DFT results

According to PBEsol+DMFT, ordered Mo0.5W0.5S3 (space group #12) has a linear specific heat coefficient γ of 6.864 mJ/(mol K²).